DFT results

NaZnAs [P4/nmm] was studied in r²SCAN+rVV10, where its cell volume V (Z = 2) equals 119.1 Å³.

Within r2SCAN meta-GGA, intermetallic KAlBi [P4/nmm, #129] is found to have a unit-cell volume (6 atoms) of 208.2 Å³.

strontium titanium ruthenium oxide (Sr₃TiRu₂O₉) [Cmmm, #65] was studied in DFT (PBE), where its unit-cell volume equals 371.2 Å³ and its number of formula units Z equals 2.

Within DFT (PBEsol), PbHg3Te4 [Amm2] is found to have a conventional cell volume of 597.2 Å³ and a number of atoms in the cell of 16.